Calculations on hexagonal Tl3BO3 (P63/m, #176) with r2SCAN yield a magnetic moment per formula unit of 0.00 μB. With r²SCAN+rVV10, we obtain for orthorhombic ThFe2P2 (Pnma, #62) a magnetic moment per formula unit of 0.00 μB. With r2SCAN, we obtain for rhombohedral BaCo2As2O8 (R-3, #148) a magnetic moment per formula unit of 5.99 μB. Calculations on rhombohedral CaLa2SnO6 (R-3, #148) with r²SCANh yield a magnetic moment per formula unit of 0.00 μB.